[r2SCAN+SOC] Hf₂ZnIn (space group #123), (110)-oriented surface, 6.4 Å slab (remark: doubtful: it includes the strain energy of another functional's geometry): surface energy γ = 1.6 J m-2
[MS-B86bl] Ca₃Al₂Ge₄ (space group #12), (110)-oriented surface, 15.4 Å slab (remark: doubtful: it includes the strain energy of another functional's geometry): surface energy γ = 0.7 J m-2
[r²SCAN] Pd2In3 (space group P-3m1), (11-20) surface, 4.5 Å film: surface energy γ = 0.9 J m-2
[r²SCAN] Ba₄Hf₃TiO₁₂ (space group #123), (100)-oriented surface: surface energy γ = 1.2 J m-2
[r²SCAN] DyPt₂Si₂ (space group #129), (201)-oriented surface: surface energy γ = 1.5 J m-2
[r²SCAN] ScZrRu₂ (space group #225), (111)-oriented surface: surface energy γ = 2.5 J m-2
[r²SCAN] Ca₃Lu₂Ge₅ (space group #62), (301)-oriented surface: surface energy γ = 0.9 J m-2
[r²SCAN] tetragonal SrSnO3 (space group I4/mcm), (001) surface: surface energy γ = 1.3 J m-2
[r2SCAN+rVV10] V3O5 (space group Cmcm), (011) surface: surface energy γ = 1.2 J m-2
[r²SCAN] La5Sn3 (space group I4/mcm), (211) surface, ending in La over La: surface energy γ = 0.8 J m-2
[r²SCAN] Mg₃₈TeSe₃₁S₆ (space group #174), (112̄0)-oriented surface: surface energy γ = 0.7 J m-2
[vdW-DF-cx] ScPt₂Si (space group #63), (010)-oriented surface, 14.6 Å slab (remark: doubtful: it includes the strain energy of another functional's geometry): surface energy γ = 2.3 J m-2